DFT results

- TlCuHfSe₃ (space group Cmcm): r2SCAN meta-GGA mean on site force constant (Tl) 20 N/m, mean on site force constant (Cu) 70 N/m, mean on site force constant (Hf) 121 N/m, mean on site force constant (Se) 112 N/m
- GaSnON (space group Pca2₁): r²SCAN+rVV10 mean on site force constant (Ga) 310 N/m, mean on site force constant (Sn) 184 N/m, mean on site force constant (O) 181 N/m, mean on site force constant (N) 295 N/m
- Cu₆SnWS₈ (space group F-43m): r2SCAN meta-GGA mean on site force constant (Cu) 76 N/m, mean on site force constant (Sn) 208 N/m, mean on site force constant (W) 470 N/m, mean on site force constant (S) 161 N/m
- BaCaSnSb₂ (space group Cmc2₁): r²SCAN+rVV10 mean on site force constant (Ba) 54 N/m, mean on site force constant (Ca) 54 N/m, mean on site force constant (Sn) 63 N/m, mean on site force constant (Sb) 70 N/m
- CsSmS₂ (space group R-3m): r²SCAN+rVV10 mean on site force constant (Cs) 36 N/m, mean on site force constant (Sm) 128 N/m, mean on site force constant (S) 88 N/m
- TmPdSn (space group P-62m): r2SCAN meta-GGA mean on site force constant (Tm) 91 N/m, mean on site force constant (Pd) 97 N/m, mean on site force constant (Sn) 125 N/m
- KBiGeS₄ (space group P2₁/c): r²SCAN+rVV10 mean on site force constant (K) 25 N/m, mean on site force constant (Bi) 92 N/m, mean on site force constant (Ge) 276 N/m, mean on site force constant (S) 117 N/m
- SrCuCrS3 (space group P21/m): r2SCAN meta-GGA mean on site force constant (Sr) 76 N/m, mean on site force constant (Cu) 75 N/m, mean on site force constant (Cr) 157 N/m, mean on site force constant (S) 122 N/m
- Ba₂MnTeO₆ (space group Fm-3m): r²SCAN+U mean on site force constant (Ba) 111 N/m, mean on site force constant (Mn) 130 N/m, mean on site force constant (Te) 696 N/m, mean on site force constant (O) 169 N/m
- InRuO₄ (space group P2₁/c): r2SCAN meta-GGA mean on site force constant (In) 254 N/m, mean on site force constant (Ru) 496 N/m, mean on site force constant (O) 213 N/m
- RbLiZn₂O₃ (space group P4₂/mnm): r2SCAN meta-GGA mean on site force constant (Rb) 53 N/m, mean on site force constant (Li) 101 N/m, mean on site force constant (Zn) 172 N/m, mean on site force constant (O) 162 N/m
- spinel Sn₃N₄: r2SCAN meta-GGA mean on site force constant (Sn) 320 N/m, mean on site force constant (N) 244 N/m